With r2SCAN+rVV10, we obtain for InAlTe3 (Cm) a bulk modulus of 27 GPa. Calculations on Mg₅Ga₃ (I4/mcm) with DFT-r2SCAN yield a mean Bader charge (Mg) of 1.44 e and a mean Bader charge (Ga) of -2.40 e. With DFT-r2SCAN, we obtain for KEuIrH₆ (F4̄3m) an electron density of states mass of 0.89 m_e, an effective density of conduction states at 300 K of 2.1e+19 per cm³, a distance to the next conduction band of its spin of 1.65 eV, a distance to the conduction bottom of the other spin of 0.16 eV and a distance to the next valence band of its spin of 0.00 eV. Calculations on a Mn_{Ga} center in Ca₅Ga₆O₁₄ (Cmc2₁) (8b site (0.14, 0.15, 0.74)) with r2SCAN with HSE06 band edges yield a zero phonon line (electron capture at charge +1) of 2.54 eV, a relaxation energy (electron capture at charge +1) of 1.44 eV, a mean phonon energy (electron capture at charge +1) of 74 meV, a lower bound on the Huang Rhys factor (electron capture at charge +1) of 19.5 and an emission peak if radiative (electron capture at charge +1) of 1.09 eV. Calculations on ZrNb₃C₄ (Cmmm) with DFT-r2SCAN yield a bulk modulus of 291 GPa. Calculations on Pt₂NiGe (I4/mcm) with DFT-r2SCAN yield a log moment slope with log volume of 2.19 and a hydrostatic bulk modulus of 210 GPa. With DFT-HSE06, we obtain for BeS (P4₂/mnm) (+3% equibiaxial strain in (001)) a calculated smallest direct gap of 5.141 eV. Calculations on SrAg₂PuF₈ (Pmmm) with DFT-r2SCAN yield a nearest neighbours (Pu–F) of 2.21 Å, a nearest neighbours (Ag–F) of 2.39 Å and a nearest neighbours (Sr–F) of 2.43 Å. With r2SCAN+rVV10 with HSE06 band edges, we obtain for monolayer SnO on Co(0001) (remark: this method failed a lab check: a barrier's change between two contacts, against spectra) an electron barrier of 1.562 eV and a hole barrier of 2.426 eV. Calculations on a F_{O} center in CdMoTeO₆ (P4̄2₁m) (4e (0.18, 0.68, 0.43)) with DFT-HSE06 yield a transition level above valence band (+1/0) of 2.81 eV and a transition level below conduction band (+1/0) of 1.52 eV. With DFT-r2SCAN, we obtain for BaAlSi₅O₂N₇ (P1) (remark: signs depend on the cell's orientation) a piezoelectric strain coefficient (d11) of 2.6 pC/N, a piezoelectric strain coefficient (d12) of -0.5 pC/N, a piezoelectric strain coefficient (d13) of 1.3 pC/N, a piezoelectric strain coefficient (d14) of -10.2 pC/N, a piezoelectric strain coefficient (d15) of -0.2 pC/N and a piezoelectric strain coefficient (d16) of -0.7 pC/N. Calculations on ordered Ba₀.₇₅Sr₀.₂₅ (P4/mmm) with WC yield an energy of formation of 0.0 eV per atom.